Simulation summary

According to RS-DDH, ZnGa2SSe3 (P1) has a calculated largest Eg near the Fermi energy of 2.778 eV and a calculated HOMO-LUMO energy gap ΔEHL of 2.778 eV.
At the DFT (r2SCAN) level, Na15SnGe8P (Cmcm) shows a conduction-band effective mass along c of 0.10 m₀, an effective mass of electrons along the crystallographic a axis of 0.14 m₀ and an electron effective mass along b of 0.46 m₀.
At the r²SCAN+rVV10 level, amorphous Ge0.3Ga0.25Sn0.25W0.2O2.08 (remark: a learned potential made the glass; this method failed its lab check; its conductivities tend to be low) shows an Allen-Feldman thermal conductivity at 300 K of 0.549 W/(m·K) and an α(300 K) of 0.262 mm²/s.
According to r²SCAN with spin–orbit coupling, C8H6N2O2 (P-1) has a hole-band spin splitting of 0.00 meV, a valence-band spin-splitting strength αv of 0.00 eV Å, a spin-splitting energy ΔE (CB) of 0.00 meV and a spin-splitting coefficient α for conduction electrons of 0.00 eV Å.
At the DFT (r2SCAN) level, neutral O at an interstitial site in RhCu4 (I4/m) (30-atom cell, Rh-rich) shows an energy of formation of 0.40 eV.
At the DFT (r2SCAN) level, TiRhAs (P-62m) shows an avg. Im ε_inter for λ from 800 to 2500 nm of 42.
At the r²SCAN+rVV10 with HSE06 band edges level, hexagonal MoTe2 (0001)/orthorhombic InBr (010), coincidence cell 2 shows a hole barrier from the film into the substrate of -0.635 eV and an electron barrier from the substrate into the film of -0.732 eV.
According to DFT (r2SCAN), HfAg2Zn9 (R-3m) has a rigidity modulus of 36.1 GPa, a modulus of elasticity in tension of 97.2 GPa, a Poisson's ratio ν of 0.34, a mass per unit volume of 8.98 g/cc, a B of 104 GPa and a universal anisotropic index of 1.1.
At the r²SCAN+U level, rutile CoF2 shows an electric field gradient Vzz at Co of -9.84 ×10²¹ V/m², a ηQ(Co) of 0.05, a magnitude of CQ(Co) of 100 MHz, a highest Co NQR frequency of 21.4 MHz, an electric field gradient Vzz at F of -7.06 ×10²¹ V/m² and a ηQ(F) of 0.51.
According to DFT (r2SCAN), LiUNbO6 (P21/c) has a volume per atom of 13.6 A^3/atom.
At the r²SCAN+U level, Na2FeRuO6 (P21/c) shows a nearest-neighbour bond length d(Ru–O) of 1.87 angstrom, a nearest-neighbour bond length d(Fe–O) of 1.99 angstrom and a nearest-neighbour bond length d(Na–O) of 2.31 angstrom.
At the rVV10+U level, Sr2FeO3H (Immm) shows a net spin moment of 0.71 Bohr magnetons per atom.
At the PBEsol+D3(BJ) level, C10H7F2N3O (P-1) (at 1.5 GPa) shows a calculated electronic band gap of 3.03 eV.
According to r²SCAN+rVV10, cubic LaMg (111) grown on hexagonal Ru (0001) has an ideal work of separation of 3.11 J/m2, a shortest distance across the interface of 2.41 angstrom and a ΔΦ (film relative to the substrate) of -2.64 eV.
According to DFT (r2SCAN), FeB-type HfSi (Pnma) (at 600 K) has a frequency at 50% cumulative lattice thermal conductivity of 86 cm-1 and a frequency at 90% cumulative lattice thermal conductivity of 129 cm-1.
According to DFT (r2SCAN), delafossite CuInO2 has a vibrational free energy at 50 K of 58 meV per atom, a vibrational free energy at 100 K of 55 meV per atom, a vibrational free energy at 200 K of 42 meV per atom, a vibrational free energy at 298 K of 22 meV per atom, a vibrational free energy at 600 K of -79 meV per atom and a vibrational free energy at 1000 K of -270 meV per atom.
At the DFT (r2SCAN) level, V2Fe21B6 (Fm-3m) shows an E_form of -0.18 eV atom⁻¹.
According to hybrid DFT (HSE06), Cs2Ga3(As3O10)(AsO4)2 (C2/c) has a calculated electronic band gap of 4.76 eV.
According to r²SCAN+rVV10, K3Pm2DySe6 (C2/m) has an effective mass of electrons along the crystallographic a axis of 0.46 m₀, an electron effective mass along b of 0.46 m₀ and an out-of-plane (⊥ ab) electron effective mass m* of 0.72 m₀.
According to r²SCAN+rVV10, PbSiF6 (R-3m) has a volume per atom of 11.8 A^3/atom.
At the DFT (r2SCAN) level, Ti3VIn2N2 (P3m1) shows a volume per atom of 14.0 A^3/atom.
At the DFT (r2SCAN) level, SrEu2PdO5 (P4/mbm) shows an E_form of -2.53 eV atom⁻¹.
According to DFT (r2SCAN), Cu4Au2Ga (Cmmm) has an unscreened Drude plasma energy of 6.37 eV, an unscreened plasma energy (minimum over polarisation directions) of 5.56 eV, a −Re(ε)/Im(ε) at a wavelength of 633 nm of 1.1, an opaque-surface solar absorptance α_sol of 26 %, a visible light transmittance of a 10 nm film of 31 % and a hyperbolic spectral bandwidth Δ(ħω) of 0.00 eV.
According to G0W0 with spin-orbit coupling, NbBO4 (I41/amd) has a calculated electronic band gap of 4.35 eV.
According to r²SCAN+D3(BJ), NaLi2N9 (C2/m) has a volume per atom of 11.5 A^3/atom.
According to DFT (r2SCAN), Rb2(AsF6)Br (C2/m) has an electron effective mass along b of 0.88 m₀, an electron effective mass at 11° from the normal to the bc plane of 0.96 m₀ and an electron effective mass at 11° from the c axis of 1.1 m₀.
At the DFT (r2SCAN) level, Zr8MoSn2 (Immm) shows a saturation magnetic polarisation Js of 0.023 T and a degree of spin polarisation at the Fermi energy of -10 %.
According to r²SCAN with spin–orbit coupling, YAuSn (P63mc) (remark: The undoped crystal's own electrons and holes change the coefficient by 10 μV/K or more up to 10²⁰ per cm³ at 300 K, up to 10²⁰ at 600 K and up to 10²⁰ at 900 K, and the second set's often at heavier doping and lower temperature too. Those values, of which some even have their sign reversed, hang on the overlap, and on giving electrons and holes the same relaxation time. r2SCAN can close a real gap. HSE06 gives these bands no gap) has an intrinsic Saa(300 K) of -13 μV/K, an intrinsic Saa(600 K) of -13 μV/K, an intrinsic Saa(900 K) of -10 μV/K, an intrinsic Scc(300 K) of -39 μV/K, an intrinsic Scc(600 K) of -59 μV/K and an intrinsic Scc(900 K) of -64 μV/K.
At the DFT (r2SCAN) level, Sr2NiZn4Ga3 (P-4m2) shows a nearest-neighbour bond length d(Ni–Zn) of 2.49 angstrom, a nearest-neighbour bond length d(Zn–Ga) of 2.49 angstrom and a nearest-neighbour bond length d(Sr–Ga) of 3.30 angstrom.
According to r²SCAN+rVV10 shifted to the HSE06 gap, Na3AcNp2Te6 (C2/m) has a calculated excess of the optical onset over the energy gap of 0.55 eV, an optical absorption edge at 10 μm⁻¹ (direct transitions only) of 2.22 eV, a coefficient of direct absorption for 589 nm light of 6.1 per μm and a theoretical maximum power conversion efficiency of a 0.5 μm thick solar cell from direct absorption of 15.8 %.
At the SevenNet-0 (machine-learned potential) level, Cs2Eu2AsSb (P4mm) (remark: doubtful: it relaxed to a cell whose proportions differ from the given one's by over 8%) shows a volume per atom of 43.0 A^3/atom.
According to MACE-MPA-0 (machine-learned potential), Zn2GeTe4 (I-42m) has a lowest zone-center optical phonon frequency (negative if imaginary) of 50.44 cm-1.